DFT results

monoclinic intermetallic Sr₂Zn₃Al in Cm; r2SCAN; reflectance at 450 nm: 54 %; reflectance at 550 nm: 65 %; reflectance at 633 nm: 65 %; reflectance at 650 nm: 64 %
triclinic C₁₈H₂₀CuN₂O₄ in P1̄; HSE06; calculated minimum direct energy gap: 3.19 eV
rhombohedral Mg₄TeSe₃ in R3m, tellurium-site vacancy; HSE06 (remark: further charges may be stable); (+2/0) defect level above the top of the valence band: 0.93 eV; (+2/0) defect level below the bottom of the conduction band: 1.53 eV
hexagonal potassium magnesium oxide K₆MgO₄ in P6₃mc; r2SCAN; averaged K self-IFC: 50 N/m; averaged Mg self-IFC: 192 N/m; averaged O self-IFC: 88 N/m